| formula | space group | method | result |
|---|---|---|---|
| Fe1 Pa2 Th1 | Cmcm | r²SCAN | unscreened intraband plasma energy 4.73 eV; minimum Drude plasma frequency over polarization directions 3.70 eV; lowest plasmon frequency 13.89 eV; plasmonic quality factor −ε_1/ε_2 at 633 nm 0.25; percentage of solar radiation absorbed by an opaque slab 29 %; fraction of daylight transmitted by a 10-nm-thick film 12 % |
| Ta3 W1 | Cmcm | r²SCAN | unscreened intraband plasma energy 6.90 eV; minimum Drude plasma frequency over polarization directions 6.19 eV; lowest plasmon frequency 23.30 eV; plasmonic quality factor −ε_1/ε_2 at 633 nm 0.04; percentage of solar radiation absorbed by an opaque slab 35 %; fraction of daylight transmitted by a 10-nm-thick film 30 % |
| Au1 Hf1 Pd1 | C2/m | r²SCAN | unscreened intraband plasma energy 4.51 eV; minimum Drude plasma frequency over polarization directions 4.17 eV; lowest plasmon frequency 11.40 eV; percentage of solar radiation absorbed by an opaque slab 55 %; fraction of daylight transmitted by a 10-nm-thick film 33 %; bandwidth of hyperbolic dispersion 0.00 eV |
| Mg1 Ru2 Y3 | P4/mmm | r²SCAN | unscreened intraband plasma energy 4.43 eV; lowest plasmon frequency 11.49 eV; plasmonic quality factor −ε_1/ε_2 at 633 nm 0.11; percentage of solar radiation absorbed by an opaque slab 42 %; fraction of daylight transmitted by a 10-nm-thick film 32 %; bandwidth of hyperbolic dispersion 0.00 eV |
| ullmannite-type PdSbS | - | r²SCAN | unscreened intraband plasma energy 2.42 eV; lowest plasmon frequency 18.68 eV; percentage of solar radiation absorbed by an opaque slab 51 %; fraction of daylight transmitted by a 10-nm-thick film 36 %; mean imaginary dielectric constant ε₂ due to interband transitions at wavelengths of 800 to 2500 nm 31 |
| Zr2RhAu6 | C2/m | r²SCAN | unscreened intraband plasma energy 3.57 eV; minimum Drude plasma frequency over polarization directions 3.13 eV; lowest plasmon frequency 11.44 eV; percentage of solar radiation absorbed by an opaque slab 45 %; fraction of daylight transmitted by a 10-nm-thick film 21 %; bandwidth of hyperbolic dispersion 0.00 eV |
| Cu1 Mg6 Pd1 | I4/mmm | r²SCAN | unscreened intraband plasma energy 6.95 eV; minimum Drude plasma frequency over polarization directions 6.47 eV; lowest plasmon frequency 11.54 eV; plasmonic quality factor −ε_1/ε_2 at 633 nm 1.2; percentage of solar radiation absorbed by an opaque slab 20 %; fraction of daylight transmitted by a 10-nm-thick film 21 % |
| Al6 Ga1 Zn5 | C2/m | r²SCAN | unscreened intraband plasma energy 10.41 eV; minimum Drude plasma frequency over polarization directions 10.26 eV; lowest plasmon frequency 14.81 eV; plasmonic quality factor −ε_1/ε_2 at 633 nm 0.79; percentage of solar radiation absorbed by an opaque slab 13 %; fraction of daylight transmitted by a 10-nm-thick film 7 % |
| Bi1 Cr1 Se2 | R-3m | r²SCAN+rVV10 | unscreened intraband plasma energy 4.47 eV; minimum Drude plasma frequency over polarization directions 0.93 eV; lowest plasmon frequency 18.48 eV; percentage of solar radiation absorbed by an opaque slab 50 %; fraction of daylight transmitted by a 10-nm-thick film 29 %; bandwidth of hyperbolic dispersion 0.79 eV |
| Gd3 Ni2 | C2/m | r²SCAN | unscreened intraband plasma energy 2.62 eV; minimum Drude plasma frequency over polarization directions 2.17 eV; lowest plasmon frequency 12.85 eV; plasmonic quality factor −ε_1/ε_2 at 633 nm 0.12; percentage of solar radiation absorbed by an opaque slab 43 %; fraction of daylight transmitted by a 10-nm-thick film 26 % |
| La4 N1 S3 | Cmmm | r²SCAN | unscreened intraband plasma energy 3.19 eV; minimum Drude plasma frequency over polarization directions 3.09 eV; lowest plasmon frequency 2.12 eV; width of the transparency window above the plasmon 0.00 eV; plasmonic quality factor −ε_1/ε_2 at 633 nm 0.86; percentage of solar radiation absorbed by an opaque slab 49 % |
| CaY2Se3 | P-3m1 | r²SCAN | unscreened intraband plasma energy 3.13 eV; minimum Drude plasma frequency over polarization directions 1.34 eV; lowest plasmon frequency 2.30 eV; width of the transparency window above the plasmon 0.00 eV; plasmonic quality factor −ε_1/ε_2 at 633 nm 1.2; percentage of solar radiation absorbed by an opaque slab 46 % |
| Mn2FeGeN | P4/mmm | r²SCAN | unscreened intraband plasma energy 3.82 eV; lowest plasmon frequency 16.23 eV; plasmonic quality factor −ε_1/ε_2 at 633 nm 0.05; percentage of solar radiation absorbed by an opaque slab 43 %; fraction of daylight transmitted by a 10-nm-thick film 25 %; mean imaginary dielectric constant ε₂ due to interband transitions at wavelengths of 800 to 2500 nm 35 |
| Ge2 Pd8 Sn1 | Immm | r²SCAN | unscreened intraband plasma energy 4.75 eV; minimum Drude plasma frequency over polarization directions 4.06 eV; plasmonic quality factor −ε_1/ε_2 at 633 nm 0.37; percentage of solar radiation absorbed by an opaque slab 36 %; fraction of daylight transmitted by a 10-nm-thick film 25 %; bandwidth of hyperbolic dispersion 0.00 eV |
| Au2 Co2 Zr5 | Cmce | r²SCAN | unscreened intraband plasma energy 2.06 eV; minimum Drude plasma frequency over polarization directions 1.71 eV; lowest plasmon frequency 14.87 eV; plasmonic quality factor −ε_1/ε_2 at 633 nm 0.01; percentage of solar radiation absorbed by an opaque slab 40 %; fraction of daylight transmitted by a 10-nm-thick film 20 % |
| C1 Hf1 In1 Ti1 | P-6m2 | r²SCAN | unscreened intraband plasma energy 3.85 eV; minimum Drude plasma frequency over polarization directions 1.85 eV; lowest plasmon frequency 14.79 eV; percentage of solar radiation absorbed by an opaque slab 48 %; fraction of daylight transmitted by a 10-nm-thick film 25 %; bandwidth of hyperbolic dispersion 0.00 eV |
| Au1 Mn1 Zn4 | P6/mmm | r²SCAN | unscreened intraband plasma energy 5.62 eV; minimum Drude plasma frequency over polarization directions 5.01 eV; lowest plasmon frequency 13.73 eV; plasmonic quality factor −ε_1/ε_2 at 633 nm 0.16; percentage of solar radiation absorbed by an opaque slab 32 %; fraction of daylight transmitted by a 10-nm-thick film 17 % |
| Cu3 S3 Sr1 | P6_3/m | r²SCAN | unscreened intraband plasma energy 2.13 eV; minimum Drude plasma frequency over polarization directions 0.68 eV; lowest plasmon frequency 1.82 eV; width of the transparency window above the plasmon 0.24 eV; percentage of solar radiation absorbed by an opaque slab 72 %; fraction of daylight transmitted by a 10-nm-thick film 92 % |
| Sc4 Se3 Zn1 | Cmmm | r²SCAN | unscreened intraband plasma energy 2.80 eV; minimum Drude plasma frequency over polarization directions 2.48 eV; lowest plasmon frequency 17.42 eV; plasmonic quality factor −ε_1/ε_2 at 633 nm 0.09; percentage of solar radiation absorbed by an opaque slab 52 %; fraction of daylight transmitted by a 10-nm-thick film 45 % |
| Ga1 Rh4 Sc3 | R-3m | r²SCAN | unscreened intraband plasma energy 2.23 eV; minimum Drude plasma frequency over polarization directions 2.15 eV; lowest plasmon frequency 12.59 eV; plasmonic quality factor −ε_1/ε_2 at 633 nm 0.20; percentage of solar radiation absorbed by an opaque slab 43 %; fraction of daylight transmitted by a 10-nm-thick film 38 % |
| Ag1 Ga3 Mg4 | Pmma | r²SCAN | unscreened intraband plasma energy 7.25 eV; minimum Drude plasma frequency over polarization directions 6.85 eV; lowest plasmon frequency 12.65 eV; plasmonic quality factor −ε_1/ε_2 at 633 nm 2.0; percentage of solar radiation absorbed by an opaque slab 16 %; fraction of daylight transmitted by a 10-nm-thick film 24 % |
| Y3Ru2Si3 | Cmcm | r²SCAN | unscreened intraband plasma energy 2.27 eV; minimum Drude plasma frequency over polarization directions 1.76 eV; lowest plasmon frequency 16.91 eV; percentage of solar radiation absorbed by an opaque slab 51 %; fraction of daylight transmitted by a 10-nm-thick film 33 %; bandwidth of hyperbolic dispersion 0.00 eV |
| Ge2 Nd1 Pt2 | P4/nmm | r²SCAN | unscreened intraband plasma energy 4.70 eV; minimum Drude plasma frequency over polarization directions 2.82 eV; lowest plasmon frequency 16.18 eV; plasmonic quality factor −ε_1/ε_2 at 633 nm 0.37; percentage of solar radiation absorbed by an opaque slab 42 %; fraction of daylight transmitted by a 10-nm-thick film 42 % |
| Mg1 Ni1 Sn3 | Cmmm | r²SCAN | unscreened intraband plasma energy 4.72 eV; minimum Drude plasma frequency over polarization directions 3.24 eV; lowest plasmon frequency 13.54 eV; plasmonic quality factor −ε_1/ε_2 at 633 nm 0.25; percentage of solar radiation absorbed by an opaque slab 36 %; fraction of daylight transmitted by a 10-nm-thick film 20 % |